First-principles data

CaZn2N2 in P-3m1
functional: r2SCAN meta-GGA
conventional cell volume: 61.25 Å³
number of formula units Z: 1

O6 Pb2 Ta1 Tl1 in #12
functional: HSE06 hybrid DFT
unit-cell volume: 284.0 Å³
number of formula units Z: 2

Cs1 Ir4 Li1 Si4 in #99
functional: DFT (PBE)
volume of the conventional unit cell: 202.9 Å³
number of atoms in the cell: 10
volume per atom: 20.29 Å³

Dy2 Ni1 O4 in #64
functional: r2SCAN+U
conventional cell volume (28 atoms): 337.7 Å³

Cd5HgTe6 in P-3m1
functional: DFT (PBEsol)
unit cell volume (12 atoms): 325.0 Å³

pseudobrookite-type MgTi$_2$O$_5$
functional: BLYP
volume of the conventional unit cell (Z = 4): 385.8 Å³

Ag1 Li1 in #156
functional: DFT (PBE)
conventional cell volume (4 atoms): 70.30 Å³

Ba1 Cd1 Mg2 Pb2 in #38
functional: r2SCAN meta-GGA
unit cell volume: 375.7 Å³
number of atoms in the cell: 12

Al1 Mg1 Sc1 Te4 in #82
functional: HSE06 hybrid DFT
conventional cell volume (Z = 2): 486.6 Å³

NiSc2B4O10 in P21/c
functional: r2SCAN+U
cell volume V (34 atoms): 282.2 Å³

Cu1 Sc2 in #63
functional: r2SCAN meta-GGA
cell volume V (Z = 4): 233.0 Å³

Cu2 Rh1 W1 in #123
functional: DFT (PBEsol)
conventional cell volume (4 atoms): 52.31 Å³

Br1 O1 Ti1 in #59
functional: DFT-LDA
volume of the conventional unit cell: 101.4 Å³
number of formula units Z: 2

F6 Mn1 Ni1 in #148
functional: HSE06 hybrid DFT
unit cell volume (hexagonal axes): 293.5 Å³
number of atoms in the cell: 24

Ac1 Ge1 Mn1 in #194
functional: r2SCAN meta-GGA
unit-cell volume: 155.9 Å³
number of formula units Z: 2
volume per atom: 25.98 Å³

B1 Ge3 N3 O3 in #176
functional: r2SCAN meta-GGA
volume of the unit cell: 248.0 Å³
number of formula units Z: 2
volume per atom: 12.40 Å³

Fe1 Na4 O6 Rh1 in #5
functional: r2SCAN+U
cell volume: 264.2 Å³
number of atoms in the cell: 24

Cs4HgP2 in R-3m
functional: vdW-DF-cx
conventional cell volume (hexagonal axes, Z = 3): 860.7 Å³

MoSTe in R3m
functional: DFT-LDA
unit-cell volume (hexagonal axes, 9 atoms): 179.9 Å³
volume per atom: 19.99 Å³

Ac1 S1 in #225
functional: r2SCAN meta-GGA
unit cell volume: 226.9 Å³
number of formula units Z: 4

Bi1 F7 Sr1 in #15
functional: r2SCAN meta-GGA
cell volume V (36 atoms): 561.6 Å³

Fe10 Ga5 Sn1 in #71
functional: DFT (PBEsol)
volume of the unit cell (Z = 2): 399.0 Å³
volume per atom: 12.47 Å³

As1 S1 Y1 Zn1 in #156
functional: HSE06 hybrid DFT
unit cell volume (4 atoms): 91.48 Å³

Ag3 Ti1 in #221
functional: MACE-MPA-0 (machine-learned potential)
volume of the unit cell: 71.62 Å³
number of formula units Z: 1
volume per atom: 17.90 Å³